Ta4C3 (C2/m) was studied in DFT-r2SCAN, where its energy above the ground-state hull equals 94 meV atom⁻¹, its energy of cohesion equals 8.43 eV/atom, its electronic density of states at the Fermi level N(EF) equals 0.33 per eV per atom, its bare electronic specific heat coefficient γ equals 5.39 mJ/(mol K²), its calculated density equals 14.64 g/cm³ and its DFT+SOC formation energy equals -0.624 eV/atom.

MgRh3B2 (P6/mmm) was studied in DFT-r2SCAN, where its energy above the ground-state hull equals 23 meV atom⁻¹, its energy of cohesion equals 5.58 eV/atom, its electronic density of states at the Fermi level N(EF) equals 0.17 per eV per atom, its bare electronic specific heat coefficient γ equals 2.46 mJ/(mol K²) and its calculated density equals 7.86 g/cm³.